When RbHfSe2 (space group P-3m1) is calculated with r2SCAN+rVV10, the conventional cell volume (4 atoms) is 104.5 Å³.